First-principles data

Task: estimate the r2SCAN+rVV10 result for F-43m AlSb(100) on Fm-3m AgBr(100).
Answer: work of separation 0.904 J/m², minimum atom–atom distance between film and substrate 2.34 Å and interface dipole Δ -0.0165 eV

Q: What does GGA-PBEsol give for Sn2Li2La3 [Immm] (+2.4% biaxial strain in (001), no Poisson relaxation)?
A: The calculated Eg is 0.00 eV.

Task: estimate the r²SCAN result for MgO [P63/mmc].
Answer: number of electrons in occupied 2p states per O atom 5.5 and mean energy of the filled oxygen 2p states measured from the valence band edge -1.88 eV

Q: What does r²SCAN give for Ta2AuC [P63/mmc]?
A: The L* value is 75, the redness (a*) is 4, the b* is 4 and the C*ab is 6.

Task: estimate the r²SCAN result for Ru3ZrRa4O12 [R-3m].
Answer: electron effective mass for density of states calculations 7.1 mₑ, electron effective density of states (Nc) at 300 K 4.8e+20 cm⁻³, separation between the lowest conduction band and the next one of the same spin 0.00 eV, mh* 9.8 mₑ, m*_DOS,h 10 mₑ and NV (300 K) 8.4e+20 cm⁻³

Q: What does r²SCAN give for Eu2Zn3In [Cm]?
A: The net magnetic moment μ is 2.40 μB per atom.

Task: estimate the r2SCAN+rVV10 result for C11H12Cl2 [P-1].
Answer: C45 0.5 GPa, C46 -1.8 GPa and C56 -0.9 GPa

Q: What does r²SCAN give for AlCu2Sr [R-3m]?
A: The formation energy from the elements is -0.26 eV per atom.

Q: What does r²SCAN give for Al7Cu16Er6 [Fm-3m]?
A: The vibrational Helmholtz free energy at 50 K is 31 meV per atom, the vibrational Helmholtz free energy at 100 K is 28 meV per atom, the vibrational Helmholtz free energy at 200 K is 9 meV per atom, the vibrational Helmholtz free energy at 298 K is -21 meV per atom, the vibrational Helmholtz free energy at 600 K is -154 meV per atom and the vibrational Helmholtz free energy at 1000 K is -390 meV per atom.

Task: estimate the r2SCAN+rVV10 result for Bi2MgCaBa [Cmc21].
Answer: C11 76.0 GPa, C12 31.1 GPa, C13 18.7 GPa, C22 63.4 GPa, C23 12.5 GPa and C33 54.2 GPa

Task: estimate the PBEsol+D3(BJ) result for GaAl3As2Bi2 [Cm].
Answer: formation energy from the elements -0.01 eV per atom

Task: estimate the GGA-PBEsol result for a neutral Cu vacancy (next to 2 Cu, 3 In and 4 Sn) in SnIn3Cu4 [Pmm2] (vs. pure elements, 32 atoms/cell).
Answer: energy of formation 0.40 eV

Q: What does r2SCAN+rVV10 give for PuCs4Cl7 [C2/m]?
A: The mh* (∥ b) is 24 mₑ.

Q: What does the study of a defect (r2SCAN+rVV10, against HSE06's band edges) give for a Ni interstitial in Hg4MgS5 [I-4m2]?
A: The defect formation energy E_f (EF at midgap, most favorable chemical potentials) is 0.95 eV and the interstitial formation energy at mid-gap (elemental reference) is 0.42 eV.

Q: What does r2SCAN+rVV10 give for Pnma CoB(001) on Pnnm RuAs2(010)?
A: The minimum atom–atom distance between film and substrate is 2.12 Å and the interface dipole Δ is 0.07 eV.

Task: estimate the r²SCAN result for CuRh5Sc2B2 [P4/mbm].
Answer: real part of the dielectric function at 633 nm 2.0 and dielectric loss factor ε″ at 633 nm wavelength 23

Task: estimate the r²SCAN result for InZn [P63/mmc].
Answer: bulk modulus B0 55 GPa

Task: estimate the optB88-vdW result for RhIr2Fe [I-4m2].
Answer: electronic density of states near the Fermi level (within about 0.2 eV) 1.031 states/eV per atom, Fermi-surface average of vF 3.480 10⁵ m/s, spin polarisation of the electronic states near the Fermi level 6.35 % and maximum site-projected spin moment 2.663 Bohr magnetons

Task: estimate the RPA@PBEsol result for CoFe4Hf [F-43m] (remark: doubtful: it includes the strain energy of another functional's geometry).
Answer: formation energy from the elements -0.10 eV per atom

Q: What does r2SCAN + spin-orbit coupling give for ScSeS [C2/m] (remark: The undoped crystal's own electrons and holes change the coefficient by 10 μV/K or more up to 10¹⁹ per cm³ at 600 K and up to 10²⁰ at 900 K, and the second set's often at heavier doping and lower temperature too. Those values hang on the gap, and on giving electrons and holes the same relaxation time. r2SCAN usually makes a gap too narrow. HSE06 gives these bands a gap of 0.89 eV)?
A: The intrinsic Seebeck coefficient along the direction of highest electrical conductivity at 300 K is -179 μV K⁻¹, the intrinsic Seebeck coefficient along the direction of highest electrical conductivity at 600 K is -26 μV K⁻¹, the intrinsic Seebeck coefficient along the direction of highest electrical conductivity at 900 K is 15 μV K⁻¹, the thermoelectric power of the undoped crystal along its second-best conducting axis at 300 K is 280 μV K⁻¹, the thermoelectric power of the undoped crystal along its second-best conducting axis at 600 K is 95 μV K⁻¹ and the thermoelectric power of the undoped crystal along its second-best conducting axis at 900 K is 45 μV K⁻¹.

Task: estimate the r2SCAN+rVV10 shifted to the HSE06 gap result for PdO2 [Cmce].
Answer: photon energy at which the direct absorption coefficient reaches 1 μm⁻¹ 2.91 eV, calculated absorption edge offset above Eg 0.35 eV, photon energy at which the direct absorption coefficient reaches 10 μm⁻¹ 3.24 eV, α_dir(589 nm) 0.00 per μm and ideal solar conversion efficiency of a 0.5 micron thick PV cell without phonon-assisted absorption 4.9 %

Q: What does r2SCAN+rVV10 give for CaZrBi [I4/mmm]?
A: The number of electrons in occupied 4d states per Zr atom is 3.2, the mean energy of the filled zirconium 4d states measured from the Fermi level is -1.35 eV, the number of electrons in occupied 6s states per Bi atom is 1.7, the mean energy of the filled bismuth 6s states measured from the Fermi level is -11.40 eV, the number of electrons in occupied 6p states per Bi atom is 4.4 and the mean energy of the filled bismuth 6p states measured from the Fermi level is -2.97 eV.

Q: What does r²SCAN give for Ni8SiAs2 [C2/m]?
A: The C11 is 277 GPa, the C12 is 139 GPa, the C13 is 135 GPa, the C22 is 303 GPa, the C23 is 167 GPa and the C33 is 268 GPa.

Q: What does r2SCAN+U give for Li4Ni3MnP4O16 [Pm]?
A: The nearest-neighbour bond length d(P–O) is 1.52 Å, the nearest-neighbour bond length d(Ni–O) is 2.02 Å, the nearest-neighbour bond length d(Li–O) is 2.07 Å and the nearest-neighbour bond length d(Mn–O) is 2.11 Å.

Task: estimate the r²SCAN result for chlorine on an interstitial interface site of a NiGe(001) film on Ge(001) (1.03 x 10^14 cm^-2) (remark: another sort of site lies lower; the contact is strongly strained; an idealized interface; this method failed its lab check).
Answer: E(interstitial in Ge interior) − E(main interface site) 2.48 eV, energy of an interstitial at the interface relative to the main interface site 0.00 eV, E(Ge site, 1st atomic layer of Ge) − E(main interface site) -0.07 eV, interstitial energy in the NiGe interior with respect to the main interface site 3.44 eV and substitutional impurity energy on the germanium site in the bulk region of NiGe, referenced to the principal interface site 1.98 eV

Task: estimate the r2SCAN+rVV10 result for the 237Np Mössbauer spectrum of NpOAt [P4/nmm].
Answer: isomeric shift of Np referred to NpAl2 26 mm/s

Task: estimate the r2SCAN+U result for Nb2CoO6 [C2/m].
Answer: maximum sphere-projected spin moment 2.59 Bohr magnetons

Q: What does r2SCAN + spin-orbit coupling give for β-GaTe (remark: The undoped crystal's own electrons and holes change the coefficient by 10 μV/K or more up to 10¹⁸ per cm³ at 600 K and up to 10¹⁹ at 900 K, and the second set's often at heavier doping and lower temperature too. Those values hang on the gap, and on giving electrons and holes the same relaxation time. r2SCAN usually makes a gap too narrow. HSE06 gives these bands a gap of 0.78 eV)?
A: The thermopower of the undoped material at 300 K assuming DOS-proportional scattering is 339 μV K⁻¹, the thermopower of the undoped material at 600 K assuming DOS-proportional scattering is 130 μV K⁻¹ and the thermopower of the undoped material at 900 K assuming DOS-proportional scattering is 60 μV K⁻¹.

Q: What does r²SCAN give for Mg2CuAu4In [R-3m]?
A: The bulk modulus B0 is 107 GPa.

Q: What does r²SCAN give for perovskite RuYO3(001) surface (top layer 2 O, then O)?
A: The mean in-plane tensile surface stress is 2.0 N/m.

Q: What does r²SCAN give for IrCo3 [Pm-3m]?
A: The Js is 1.69 T and the spin polarization ratio at the Fermi level is -55 %.

Task: estimate the GGA-PBEsol result for MnBaF4 [Cmc21].
Answer: spin moment at the Mn site 4.05 Bohr magnetons
In the lab, it shows an ordered moment of 4.8 μB (for Mn, neutron diffraction).